r2SCAN+SOC gives Ru4PdSi5 in P4/mmm, No. 123 a unit-cell volume of 126.8 Å³ and a number of formula units Z of 1.
r2SCAN+rVV10 gives MnAl5 in P-62m, No. 189 a unit-cell volume (Z = 1) of 83.94 Å³.
r2SCAN gives Mg8SnBi2 in C2/m, No. 12 a unit-cell volume (22 atoms) of 529.8 Å³ and a volume per atom of 24.08 Å³.
r2SCAN predicts that Ni7CuSi16 in Fm-3m, No. 225 has a unit-cell volume (Z = 4) of 1269 Å³ and a volume per atom of 13.22 Å³.